First-principles data

crystal; space group; theory; remark; result
BaRuOF4; Pbcm; DFT (r2SCAN); -; "maximum phonon wavenumber 784 cm⁻¹; maximum ωLO(Γ) 784 cm⁻¹; average phonon frequency ⟨ω⟩ 278 cm⁻¹; ΘD from the first moment of the phonon DOS 532 K; largest gap in the phonon spectrum 41 cm⁻¹; zero-point vibrational energy (ZPVE) 51.6 meV/atom"
NASICON-type AgTi2(PO4)3; -; DFT (r2SCAN); -; "maximum phonon wavenumber 1242 cm⁻¹; maximum ωLO(Γ) 1242 cm⁻¹; average phonon frequency ⟨ω⟩ 478 cm⁻¹; ΘD from the first moment of the phonon DOS 917 K; largest gap in the phonon spectrum 308 cm⁻¹; zero-point vibrational energy (ZPVE) 88.9 meV/atom"
Rb2Co3S4; Ibam; DFT (r2SCAN); -; "maximum phonon wavenumber 350 cm⁻¹; maximum ωLO(Γ) 350 cm⁻¹; average phonon frequency ⟨ω⟩ 176 cm⁻¹; ΘD from the first moment of the phonon DOS 338 K; largest gap in the phonon spectrum 41 cm⁻¹; zero-point vibrational energy (ZPVE) 32.8 meV/atom"
BiGaO3; R3c; DFT (r2SCAN); -; "maximum phonon wavenumber 690 cm⁻¹; average phonon frequency ⟨ω⟩ 306 cm⁻¹; ΘD from the first moment of the phonon DOS 588 K; largest gap in the phonon spectrum 20 cm⁻¹; zero-point vibrational energy (ZPVE) 57.0 meV/atom; cv at 298 K 0.310 kJ/(kg K)"
MnNb4O12; P1; r²SCAN+U; -; "maximum phonon wavenumber 971 cm⁻¹; maximum ωLO(Γ) 966 cm⁻¹; average phonon frequency ⟨ω⟩ 388 cm⁻¹; ΘD from the first moment of the phonon DOS 745 K; largest gap in the phonon spectrum 17 cm⁻¹; zero-point vibrational energy (ZPVE) 72.2 meV/atom"
Ti4GeC3; P63/mmc; DFT (r2SCAN); -; "maximum phonon wavenumber 713 cm⁻¹; average phonon frequency ⟨ω⟩ 391 cm⁻¹; ΘD from the first moment of the phonon DOS 751 K; largest gap in the phonon spectrum 82 cm⁻¹; zero-point vibrational energy (ZPVE) 72.8 meV/atom; cv at 298 K 0.488 kJ/(kg K)"
BaZnF6; R-3m; DFT (r2SCAN); "has imaginary modes; may be too low, without LO-TO splitting"; maximum phonon wavenumber 528 cm⁻¹
K2NaAlAs2; Ibam; r²SCAN+rVV10; -; "maximum phonon wavenumber 342 cm⁻¹; average phonon frequency ⟨ω⟩ 157 cm⁻¹; ΘD from the first moment of the phonon DOS 300 K; largest gap in the phonon spectrum 19 cm⁻¹; zero-point vibrational energy (ZPVE) 29.1 meV/atom; cv at 298 K 0.508 kJ/(kg K)"
SrCaMgSbAs; Cmc21; r²SCAN+rVV10; -; "maximum phonon wavenumber 320 cm⁻¹; maximum ωLO(Γ) 305 cm⁻¹; average phonon frequency ⟨ω⟩ 149 cm⁻¹; ΘD from the first moment of the phonon DOS 286 K; largest gap in the phonon spectrum 12 cm⁻¹; zero-point vibrational energy (ZPVE) 27.7 meV/atom"
SrTiF6; Fm-3m; DFT (r2SCAN); has imaginary modes; "maximum phonon wavenumber 685 cm⁻¹; maximum ωLO(Γ) 685 cm⁻¹"
TbGa3; P63/mmc; DFT (r2SCAN); -; "maximum phonon wavenumber 209 cm⁻¹; average phonon frequency ⟨ω⟩ 131 cm⁻¹; ΘD from the first moment of the phonon DOS 251 K; largest gap in the phonon spectrum 0 cm⁻¹; zero-point vibrational energy (ZPVE) 24.3 meV/atom; cv at 298 K 0.261 kJ/(kg K)"
BaIn2; Imma; DFT (r2SCAN); -; "maximum phonon wavenumber 137 cm⁻¹; average phonon frequency ⟨ω⟩ 88 cm⁻¹; ΘD from the first moment of the phonon DOS 169 K; largest gap in the phonon spectrum 0 cm⁻¹; zero-point vibrational energy (ZPVE) 16.4 meV/atom; cv at 298 K 0.201 kJ/(kg K)"
DyNi(SO4)(OH)3; Pnma; r²SCAN+U; -; "maximum phonon wavenumber 3645 cm⁻¹; maximum ωLO(Γ) 3645 cm⁻¹; average phonon frequency ⟨ω⟩ 736 cm⁻¹; ΘD from the first moment of the phonon DOS 1413 K; largest gap in the phonon spectrum 2353 cm⁻¹; zero-point vibrational energy (ZPVE) 137.0 meV/atom"
BaTm2O4; Pnma; DFT (r2SCAN); -; "maximum phonon wavenumber 587 cm⁻¹; average phonon frequency ⟨ω⟩ 273 cm⁻¹; ΘD from the first moment of the phonon DOS 523 K; largest gap in the phonon spectrum 19 cm⁻¹; zero-point vibrational energy (ZPVE) 50.7 meV/atom; cv at 298 K 0.274 kJ/(kg K)"
MnPO4·H2O; C2/c; r²SCAN+U; -; "maximum phonon wavenumber 3389 cm⁻¹; maximum ωLO(Γ) 3387 cm⁻¹; average phonon frequency ⟨ω⟩ 753 cm⁻¹; ΘD from the first moment of the phonon DOS 1445 K; largest gap in the phonon spectrum 1707 cm⁻¹; zero-point vibrational energy (ZPVE) 140.1 meV/atom"
Rb3SbS3; P213; r²SCAN+rVV10; -; "maximum phonon wavenumber 343 cm⁻¹; maximum ωLO(Γ) 343 cm⁻¹; average phonon frequency ⟨ω⟩ 130 cm⁻¹; ΘD from the first moment of the phonon DOS 249 K; largest gap in the phonon spectrum 88 cm⁻¹; zero-point vibrational energy (ZPVE) 24.1 meV/atom"